Compound & Symmetry & Functional & Result \\
\hline
monoclinic IrAgF6 & #12 & r²SCAN & DOS effective mass md* of the conduction band 8.1 m0; effective density of states for electrons at T = 300 K 5.8e+20 cm⁻³; splitting between the lowest CB and the next like-spin CB 0.02 eV; DOS effective mass m*_DOS (holes) 23 m0; hole effective density of states (Nv) at 300 K 2.8e+21 cm⁻³; ΔE to next VB (same spin) 0.21 eV \\
monoclinic VNaF4 & #14 & r2SCAN+U & DOS effective mass md* of the conduction band 16 m0; effective density of states for electrons at T = 300 K 1.6e+21 cm⁻³; splitting between the lowest CB and the next like-spin CB 0.18 eV; DOS effective mass m*_DOS (holes) 31 m0; hole effective density of states (Nv) at 300 K 4.4e+21 cm⁻³; ΔE to next VB (same spin) 0.00 eV \\
orthorhombic BeNa2Cl4 & #62 & r²SCAN & DOS effective mass md* of the conduction band 0.45 m0; effective density of states for electrons at T = 300 K 7.6e+18 cm⁻³; energy separation to the next conduction band 0.80 eV; hole effective mass mh* 5.8 m0; DOS effective mass m*_DOS (holes) 5.4 m0; hole effective density of states (Nv) at 300 K 3.1e+20 cm⁻³ \\
monoclinic NpAcRb2Te4 & #10 & r2SCAN+rVV10 & DOS effective mass md* of the conduction band 1.2 m0; effective density of states for electrons at T = 300 K 3.3e+19 cm⁻³; splitting between the lowest CB and the next like-spin CB 0.04 eV; hole effective mass mh* 2.0 m0; DOS effective mass m*_DOS (holes) 1.9 m0; hole effective density of states (Nv) at 300 K 6.4e+19 cm⁻³ \\
orthorhombic SrKP & #62 & r2SCAN+rVV10 & DOS effective mass md* of the conduction band 0.27 m0; effective density of states for electrons at T = 300 K 3.6e+18 cm⁻³; energy separation to the next conduction band 0.52 eV; hole effective mass mh* 2.6 m0; DOS effective mass m*_DOS (holes) 3.1 m0; hole effective density of states (Nv) at 300 K 1.3e+20 cm⁻³ \\
Egyptian blue (CuCaSi4O10) & - & r²SCAN & DOS effective mass md* of the conduction band 19 m0; effective density of states for electrons at T = 300 K 2e+21 cm⁻³; splitting between the lowest CB and the next like-spin CB 0.00 eV; spin splitting between the conduction band edges 2.08 eV; hole effective mass mh* 19 m0; DOS effective mass m*_DOS (holes) 9.2 m0 \\
tetragonal MgCu2SiSe4 & #121 & r²SCAN & DOS effective mass md* of the conduction band 0.17 m0; effective density of states for electrons at T = 300 K 1.7e+18 cm⁻³; energy separation to the next conduction band 0.70 eV; hole effective mass mh* 0.91 m0; DOS effective mass m*_DOS (holes) 1.7 m0; hole effective density of states (Nv) at 300 K 5.5e+19 cm⁻³ \\
orthorhombic Pa2MgO6 & #58 & r²SCAN & DOS effective mass md* of the conduction band 22 m0; effective density of states for electrons at T = 300 K 2.5e+21 cm⁻³; energy separation to the next conduction band 0.00 eV; hole effective mass mh* 1.4 m0; DOS effective mass m*_DOS (holes) 1.5 m0; hole effective density of states (Nv) at 300 K 4.4e+19 cm⁻³ \\
orthorhombic MnGdCsSe3 & #63 & r2SCAN+rVV10 & DOS effective mass md* of the conduction band 3.8 m0; effective density of states for electrons at T = 300 K 1.8e+20 cm⁻³; splitting between the lowest CB and the next like-spin CB 0.02 eV; hole effective mass mh* 3.8 m0; DOS effective mass m*_DOS (holes) 6.6 m0; hole effective density of states (Nv) at 300 K 4.2e+20 cm⁻³ \\
orthorhombic MgCuRbS2 & #67 & r2SCAN+rVV10 & DOS effective mass md* of the conduction band 0.48 m0; effective density of states for electrons at T = 300 K 8.4e+18 cm⁻³; energy separation to the next conduction band 0.35 eV; hole effective mass mh* 1.4 m0; DOS effective mass m*_DOS (holes) 3.2 m0; hole effective density of states (Nv) at 300 K 1.4e+20 cm⁻³ \\
hexagonal GaK3Cs6Sb4 & #194 & r2SCAN+rVV10 & DOS effective mass md* of the conduction band 0.99 m0; effective density of states for electrons at T = 300 K 2.5e+19 cm⁻³; energy separation to the next conduction band 0.00 eV; hole effective mass mh* 1.7 m0; DOS effective mass m*_DOS (holes) 1.5 m0; hole effective density of states (Nv) at 300 K 4.7e+19 cm⁻³ \\
tetragonal CuAgLa2O2Se2 & #115 & r²SCAN & DOS effective mass md* of the conduction band 0.32 m0; effective density of states for electrons at T = 300 K 4.5e+18 cm⁻³; energy separation to the next conduction band 0.57 eV; hole effective mass mh* 0.83 m0; DOS effective mass m*_DOS (holes) 1.8 m0; hole effective density of states (Nv) at 300 K 6.2e+19 cm⁻³ \\
triclinic Sn2PuInCl8 & #2 & r2SCAN+rVV10 & DOS effective mass md* of the conduction band 11 m0; effective density of states for electrons at T = 300 K 8.7e+20 cm⁻³; splitting between the lowest CB and the next like-spin CB 0.00 eV; spin splitting between the conduction band edges 1.33 eV; DOS effective mass m*_DOS (holes) 19 m0; hole effective density of states (Nv) at 300 K 2.1e+21 cm⁻³ \\
RbK3Mg2Ge2 & Pm & r²SCAN & DOS effective mass md* of the conduction band 0.13 m0; effective density of states for electrons at T = 300 K 1.2e+18 cm⁻³; energy separation to the next conduction band 0.34 eV; hole effective mass mh* 1.4 m0; DOS effective mass m*_DOS (holes) 1.8 m0; hole effective density of states (Nv) at 300 K 6.1e+19 cm⁻³ \\
tetragonal TcRbO2F4 & #113 & r2SCAN+rVV10 & DOS effective mass md* of the conduction band 31 m0; effective density of states for electrons at T = 300 K 4.4e+21 cm⁻³; energy separation to the next conduction band 0.00 eV; hole effective mass mh* 35 m0; DOS effective mass m*_DOS (holes) 29 m0; hole effective density of states (Nv) at 300 K 3.9e+21 cm⁻³ \\
triclinic Nb2Mg2AgO8 & #2 & r²SCAN & DOS effective mass md* of the conduction band 14 m0; effective density of states for electrons at T = 300 K 1.3e+21 cm⁻³; splitting between the lowest CB and the next like-spin CB 0.04 eV; hole effective mass mh* 6.9 m0; DOS effective mass m*_DOS (holes) 7.4 m0; hole effective density of states (Nv) at 300 K 5e+20 cm⁻³ \\
trigonal Cr2PrRbO8 & #164 & r²SCAN & DOS effective mass md* of the conduction band 3.6 m0; effective density of states for electrons at T = 300 K 1.7e+20 cm⁻³; energy separation to the next conduction band 0.00 eV; hole effective mass mh* 4.6 m0; DOS effective mass m*_DOS (holes) 7.0 m0; hole effective density of states (Nv) at 300 K 4.6e+20 cm⁻³ \\
monoclinic Co3NiTlO8 & #12 & r2SCAN+U & DOS effective mass md* of the conduction band 1.8 m0; effective density of states for electrons at T = 300 K 6.2e+19 cm⁻³; splitting between the lowest CB and the next like-spin CB 1.14 eV; hole effective mass mh* 3.0 m0; DOS effective mass m*_DOS (holes) 3.9 m0; hole effective density of states (Nv) at 300 K 1.9e+20 cm⁻³ \\
monoclinic Er2CeCs3S6 & #12 & r2SCAN+rVV10 & DOS effective mass md* of the conduction band 1.2 m0; effective density of states for electrons at T = 300 K 3.3e+19 cm⁻³; splitting between the lowest CB and the next like-spin CB 0.25 eV; DOS effective mass m*_DOS (holes) 22 m0; hole effective density of states (Nv) at 300 K 2.5e+21 cm⁻³; ΔE to next VB (same spin) 1.95 eV \\
rhombohedral Ti7Ca2O16 & #148 & r²SCAN & DOS effective mass md* of the conduction band 16 m0; effective density of states for electrons at T = 300 K 1.6e+21 cm⁻³; energy separation to the next conduction band 0.00 eV; hole effective mass mh* 3.7 m0; DOS effective mass m*_DOS (holes) 4.0 m0; hole effective density of states (Nv) at 300 K 2e+20 cm⁻³ \\
monoclinic C8H12O2 & #14 & r2SCAN+rVV10 & DOS effective mass md* of the conduction band 0.90 m0; effective density of states for electrons at T = 300 K 2.1e+19 cm⁻³; energy separation to the next conduction band 0.39 eV; hole effective mass mh* 4.6 m0; DOS effective mass m*_DOS (holes) 5.2 m0; hole effective density of states (Nv) at 300 K 3e+20 cm⁻³ \\
tetragonal K2SbF6 & #136 & r²SCAN & DOS effective mass md* of the conduction band 4.6 m0; effective density of states for electrons at T = 300 K 2.5e+20 cm⁻³; splitting between the lowest CB and the next like-spin CB 0.00 eV; hole effective mass mh* 8.7 m0; DOS effective mass m*_DOS (holes) 9.7 m0; hole effective density of states (Nv) at 300 K 7.6e+20 cm⁻³ \\
monoclinic MoO5Te & #9 & r²SCAN & DOS effective mass md* of the conduction band 4.3 m0; effective density of states for electrons at T = 300 K 2.2e+20 cm⁻³; energy separation to the next conduction band 0.27 eV; hole effective mass mh* 1.6 m0; DOS effective mass m*_DOS (holes) 2.2 m0; hole effective density of states (Nv) at 300 K 8.4e+19 cm⁻³ \\
BaSrPuO6 & P312 & r²SCAN & DOS effective mass md* of the conduction band 35 m0; effective density of states for electrons at T = 300 K 5.2e+21 cm⁻³; energy separation to the next conduction band 0.98 eV; hole effective mass mh* 4.9 m0; DOS effective mass m*_DOS (holes) 7.4 m0; hole effective density of states (Nv) at 300 K 5e+20 cm⁻³ \\
C13H12O2S2 & P21 & r2SCAN+rVV10 & DOS effective mass md* of the conduction band 11 m0; effective density of states for electrons at T = 300 K 9.5e+20 cm⁻³; energy separation to the next conduction band 0.00 eV; hole effective mass mh* 6.3 m0; DOS effective mass m*_DOS (holes) 9.4 m0; hole effective density of states (Nv) at 300 K 7.3e+20 cm⁻³ \\
trigonal InMgCeCl6 & #163 & r2SCAN+U & DOS effective mass md* of the conduction band 34 m0; effective density of states for electrons at T = 300 K 5e+21 cm⁻³; splitting between the lowest CB and the next like-spin CB 0.00 eV; spin splitting between the conduction band edges 0.83 eV; DOS effective mass m*_DOS (holes) 23 m0; hole effective density of states (Nv) at 300 K 2.8e+21 cm⁻³ \\
corkite (PbFe3PO14SH6) & - & r2SCAN+U & DOS effective mass md* of the conduction band 19 m0; effective density of states for electrons at T = 300 K 2.1e+21 cm⁻³; splitting between the lowest CB and the next like-spin CB 0.04 eV; hole effective mass mh* 8.6 m0; DOS effective mass m*_DOS (holes) 6.9 m0; hole effective density of states (Nv) at 300 K 4.5e+20 cm⁻³ \\
Y2AgAuO4 & P-6m2 & r²SCAN & DOS effective mass md* of the conduction band 0.92 m0; effective density of states for electrons at T = 300 K 2.2e+19 cm⁻³; energy separation to the next conduction band 1.26 eV; hole effective mass mh* 1.3 m0; DOS effective mass m*_DOS (holes) 9.4 m0; hole effective density of states (Nv) at 300 K 7.2e+20 cm⁻³ \\
rhombohedral HgK2Rb2As2 & #166 & r2SCAN+rVV10 & DOS effective mass md* of the conduction band 0.28 m0; effective density of states for electrons at T = 300 K 3.8e+18 cm⁻³; energy separation to the next conduction band 1.73 eV; hole effective mass mh* 2.5 m0; DOS effective mass m*_DOS (holes) 5.7 m0; hole effective density of states (Nv) at 300 K 3.4e+20 cm⁻³ \\
orthorhombic Mo2TbKO8 & #60 & r²SCAN & DOS effective mass md* of the conduction band 3.5 m0; effective density of states for electrons at T = 300 K 1.6e+20 cm⁻³; energy separation to the next conduction band 0.00 eV; hole effective mass mh* 3.8 m0; DOS effective mass m*_DOS (holes) 7.6 m0; hole effective density of states (Nv) at 300 K 5.3e+20 cm⁻³ \\
tetragonal TiSrLi2S4 & #121 & r²SCAN & DOS effective mass md* of the conduction band 3.4 m0; effective density of states for electrons at T = 300 K 1.6e+20 cm⁻³; energy separation to the next conduction band 0.09 eV; hole effective mass mh* 0.98 m0; DOS effective mass m*_DOS (holes) 0.92 m0; hole effective density of states (Nv) at 300 K 2.2e+19 cm⁻³ \\
Cs3Bi2NpS6 & C2/m & r2SCAN+rVV10 & DOS effective mass md* of the conduction band 1.0 m0; effective density of states for electrons at T = 300 K 2.5e+19 cm⁻³; splitting between the lowest CB and the next like-spin CB 0.42 eV; DOS effective mass m*_DOS (holes) 17 m0; hole effective density of states (Nv) at 300 K 1.7e+21 cm⁻³; ΔE to next VB (same spin) 0.12 eV \\